Computed values

| compound | method | remark | E_c − E_F at the interface [eV] | E_F − E_v at the interface [eV] |
|---|---|---|---|---|
| P4/nmm HfSiS(001) on P-3m1 Rb2PtC2(10-10) | r²SCAN+rVV10 with HSE06 band edges | this method failed a lab check: a barrier's change between two metals on one substrate | 1.37 | 0.11 |